DFT results

## Cs4Bi2O5 in Cm
r2SCAN+rVV10 results
n(Cs 5p) per atom summed over filled states: 5.9
mean energy of the filled cesium 5p states measured from the valence band edge: -7.35 eV
n(Bi 6s) per atom summed over filled states: 1.4
mean energy of the filled bismuth 6s states measured from the valence band edge: -8.23 eV
n(Bi 6p) per atom summed over filled states: 1.8
mean energy of the filled bismuth 6p states measured from the valence band edge: -2.41 eV

## Sc3Ag3ReSe8 in R-3m
PET-OMat-S (machine-learned potential) results
Voigt–Reuss–Hill shear modulus: 8.27 GPa
Hill-averaged Young's modulus: 23.51 GPa
elastic constant C11: 81.42 GPa
elastic constant C12: 28.31 GPa
elastic constant C13: 38.75 GPa
elastic constant C33: 70.77 GPa

## PbCd3Te4 in Cm
r2SCAN+rVV10 results
volume per atom: 35 Å3/atom

## C8H8Cl2O6 in P2_1/c
r2SCAN+rVV10 results
n(Cl 3p) per atom summed over filled states: 5.0
mean energy of the filled chlorine 3p states measured from the valence band edge: -2.84 eV

## Zr2(PO4)3 in R-3c
HSE06 results
calculated band-gap energy: 0.0 eV

## Cu2MgO4 in I41/a, Cu and Mg on each other's sites, charge: 0
r²SCAN results
defect formation energy E_form of a closely spaced antisite pair: 2.93 eV

## LiSbF4 in P2_13
r²SCAN results
powder SHG coefficient: 0.53 pm/V
largest nonlinear optical coefficient d with fundamental and second harmonic polarised in the same direction: 0.73 pm/V
refractive index: 1.597
Miller δ: 0.144 pm/V

## CH3Cl3Sn in Pnma
r2SCAN+rVV10 results
conduction-band effective mass along a: 0.73 m_e
conduction-band effective mass along b: 0.73 m_e
me* along c: 0.89 m_e